First-principles data

La2Cr2Si2N (C2/m, #12) was studied in r2SCAN meta-GGA, where its electrons per atom (filled shells, La 5d) equals 2.0, its band centre from the Fermi level (filled shells, La 5d) equals -2.38 eV, its electrons per atom (filled shells, La 4f) equals 0.2, its band centre from the Fermi level (filled shells, La 4f) equals -1.87 eV, its electrons per atom (filled shells, Cr 3d) equals 4.9 and its band centre from the Fermi level (filled shells, Cr 3d) equals -1.99 eV.